DFT results

Calculations on RhP3O9 in P-1, No. 2 with r2SCAN yield an effective mass of holes in the [011] direction of 1.7 m_0.
With r2SCAN, we obtain for Nd2H2SeS in P-3m1, No. 164 a hole effective mass in the ab plane of 0.23 m_0 and a c-axis hole effective mass of 7.0 m_0.
With r2SCAN, we obtain for Ag2K3HP4O14 in P-1, No. 2 a hole effective mass along the a axis of 1.2 m_0.
Calculations on BiCa2Na3O6 in Fddd, No. 70 with r2SCAN yield a hole effective mass along the a axis of 3.4 m_0, a c-axis hole effective mass of 3.5 m_0 and a hole effective mass along the b axis of 13 m_0.
Calculations on LaAg5F8 in I-4m2 with r2SCAN yield a hole effective mass in the ab plane of 5.0 m_0.
Calculations on CeBaLiS3 in Cmcm, No. 63 with r2SCAN+rVV10 yield a hole effective mass along the a axis of 19 m_0.
Calculations on LaPmO2Br2 in P4mm with r2SCAN+rVV10 yield a hole effective mass in the ab plane of 1.6 m_0 and a c-axis hole effective mass of 1.3 m_0.
With r2SCAN+rVV10, we obtain for RbBr·H2O in Pmma a hole effective mass along the a axis of 2.7 m_0, a hole effective mass along the b axis of 4.5 m_0 and a c-axis hole effective mass of 9.4 m_0.